First-principles data

| Crystal | Symmetry | Method | ε(0) |
|---|---|---|---|
| Zn4InGaO7 | P63/mmc | r²SCAN | 10.2 |